At the PBEsol level, Ag2KRbSe2 (P4mm) shows a Voigt–Reuss–Hill shear modulus of 13.26 GPa, an E_VRH of 34.22 GPa, an elastic tensor component C11 of 55.72 GPa, an elastic tensor component C12 of 9.96 GPa and an elastic tensor component C13 of 19.70 GPa.
At the r²SCAN+U level, AuCoO4Rb2 (Amm2) shows a per-atom electron population of the occupied Rb(4p) states of 6.0, a centroid of the occupied Rb 4p PDOS (E_VBM = 0) of -9.53 eV, a per-atom electron population of the occupied Co(3d) states of 7.0, a centroid of the occupied Co 3d PDOS (E_VBM = 0) of -3.04 eV, a per-atom electron population of the occupied Au(5d) states of 8.8 and a centroid of the occupied Au 5d PDOS (E_VBM = 0) of -3.62 eV.
According to r²SCAN+U+rVV10, nickel(II) tetrachloroaluminate (C2/c) (temperature: 300 K) has a median group velocity of heat-carrying phonons along the direction of highest thermal conductivity of 1.8 km/s and a κ-weighted median phonon lifetime for transport along the most conductive direction of 4.4 ps.
According to r²SCAN+U, the orthorhombic bismuth chromite(001) surface (top layer 2 O, then O) has a calculated E_g,surf of 1.52 eV.
According to r2SCAN, CNbSnTi (P6_3mc) has an average Bader volume of Ti of 9.8 Å^3, an average Bader volume of Nb of 14.0 Å^3, an average Bader volume of Sn of 24.6 Å^3 and an average Bader volume of C of 12.6 Å^3.
According to r2SCAN, HoTl3 (Pm-3m) has an Im ε_inter at ħω = 3 eV of 9.8 and an Im ε_inter at ħω = 5 eV of 5.7.
At the r²SCAN+rVV10 with HSE06 band edges level, Fe(Hf) in ordered Hf0.75Zr0.25S2 (R-3m) shows an emission linewidth at 300 K for electron capture by the +1 charge state of 0.30 eV.
According to r²SCAN + SOC, electrons in Ca3V2O8 (R-3m) has a 600 K Seebeck coefficient when doped to 1e+18 carriers per cubic centimeter of -771 μV K⁻¹, a 600 K Seebeck coefficient when doped to 1e+19 carriers per cubic centimeter of -572 μV K⁻¹, a 600 K Seebeck coefficient when doped to 1e+20 carriers per cubic centimeter of -374 μV K⁻¹ and a 600 K Seebeck coefficient when doped to 1e+21 carriers per cubic centimeter of -180 μV K⁻¹.